Computed values

formula	space group	functional	result
Ba8Rh2Au	C2/m	r2SCAN+rVV10	states at the Fermi level per eV per atom of its element (Ba 5d) 0.59; states at the Fermi level per eV per atom of its element (Rh 4d) 0.11; states at the Fermi level per eV per atom of its element (Au 5d) 0.025
monoclinic Sr3Ga3Si	C2/m	r²SCAN	states at the Fermi level per eV per atom of its element (Sr 4d) 0.41; states at the Fermi level per eV per atom of its element (Ga 4s) 0.034; states at the Fermi level per eV per atom of its element (Ga 4p) 0.44; states at the Fermi level per eV per atom of its element (Si 3p) 0.25